First-principles data

PBE gives Hf4TiCN4 [R3m] a unit cell volume (hexagonal axes) of 343.4 Å³, a number of atoms in the cell of 30 and a volume per atom of 11.45 Å³.
BEEF-vdW gives AgInSe2 (silver indium selenide) [C2/m, monoclinic] a unit cell volume of 192.6 Å³ and a number of atoms in the cell of 8.
MACE-MPA-0 (machine-learned potential) predicts that Sr2Ba2P2O [I4/mmm, tetragonal] has a unit cell volume of 402.4 Å³ and a number of formula units Z of 2.
r2SCAN+rVV10 gives Sc4Se3SCl4 [Fmm2, orthorhombic] a unit cell volume (48 atoms) of 1163 Å³ and a volume per atom of 24.23 Å³.
r²SCAN gives Cu2SmGe2 [I4/mmm, tetragonal] a unit cell volume (10 atoms) of 170.8 Å³.
r2SCAN+rVV10 gives PdTl3Na3Br8 [C2/m, monoclinic] a unit cell volume of 924.0 Å³ and a number of atoms in the cell of 30.
r2SCAN+rVV10 gives ZrOF2 (zirconyl fluoride) [Pca21, orthorhombic] a unit cell volume of 196.0 Å³, a number of atoms in the cell of 16 and a volume per atom of 12.25 Å³.
PET-OMat-S (machine-learned potential) predicts that Ti8Fe3CoIn4 [P1] has a unit cell volume of 269.7 Å³ and a number of formula units Z of 1.
PBE gives Cu2Li3Na2Ge2 [P-3m1, trigonal] a unit cell volume (Z = 1) of 156.7 Å³ and a volume per atom of 17.41 Å³.
PET-OMATPES (a learned potential that was trained on r2SCAN), at its own relaxed structure and not DFT's gives Ni2TiIn [Fm-3m] a unit cell volume (16 atoms) of 223.4 Å³.
PBE+D3(BJ) gives GaTeCl [Pnnm, orthorhombic] a unit cell volume of 341.7 Å³ and a number of atoms in the cell of 12.
PBE gives ZnBa [Cmcm, orthorhombic] a unit cell volume of 284.4 Å³, a number of formula units Z of 4 and a volume per atom of 35.55 Å³.
PET-OMat-S (machine-learned potential) predicts that Ti3CN2 [P21/m, monoclinic] has a unit cell volume of 117.7 Å³, a number of formula units Z of 2 and a volume per atom of 9.810 Å³.
r²SCAN predicts that Ag2Se (silver selenide) [Pbcm, orthorhombic] has a unit cell volume (Z = 4) of 272.9 Å³.
PET-OMat-S (machine-learned potential) gives SnHfCu [P63mc, hexagonal] a unit cell volume of 112.4 Å³, a number of atoms in the cell of 6 and a volume per atom of 18.74 Å³.
optB88-vdW gives Sc4BSb2 [I4/mmm, tetragonal] a unit cell volume (Z = 2) of 308.3 Å³.